r2SCAN predicts that manganese tetraboride (No. 71) has an ε″ (interband, 3 eV) of 18 and an ε″ (interband, 5 eV) of 13.
r2SCAN gives CsTlRuBr₆ (No. 119) an a-axis lattice constant of 7.427 Å, a c-axis lattice parameter of 10.50 Å, a density ρ of 5.261 g cm⁻³ and an avg. NN distance rNN of 2.765 Å.